Simulation summary

[DFT (PBEsol)] WCrSe6 (P4/nmm, no. 129) (remark: another spin order may be lower): magnetic moment per formula unit = 0.75 μB
[PBE0] phosphorus trifluoride (Pnma, no. 62): net moment = 0.00 μB/formula unit
[DFT-LDA] Nb5Mn4Co (P4/mmm, no. 123) (remark: another spin order may be lower): net moment per formula unit = 1.21 μB
[r2SCAN meta-GGA] NpNi2Ge2 (I4/mmm, no. 139): magnetic moment = 0.00 μB/formula unit
[r2SCAN meta-GGA] Y2Cu7Al3 (P2/m, no. 10): total magnetic moment = 0.00 μB per formula unit
[r2SCAN meta-GGA] LiSi2BO6 (P21): magnetic moment per formula unit = 0.00 μB
[r²SCAN+rVV10] SrPtAs (P213): total magnetization per formula unit = 0.00 μB
[HSEsol] Sr2SnSiN4 (P21): total magnetization per formula unit = 0.00 μB
[r²SCAN+rVV10] K2ZnTe2 (Ibam, no. 72): magnetic moment = 0.00 μB per formula unit
[DFT (PBEsol)] Pd9ZnSb2 (P4/mmm): magnetic moment = 0.00 μB/formula unit
[r2SCAN meta-GGA] Pd7Pt2 (P-31m, no. 162): magnetic moment = 3.6 μB per formula unit
[r²SCAN+U] Ag2Cu3O4 (C2/m, no. 12): magnetic moment = 0.00 μB/formula unit